First-principles data

CsYZnSe3 in Cmcm, No. 63 by LAK => volume of the unit cell (Z = 4) 752.6 Å³
Ti2HfNbC4 in P4mm, No. 99 by OFR2 => volume of the unit cell 87.75 Å³, number of formula units Z 1, volume per atom 10.97 Å³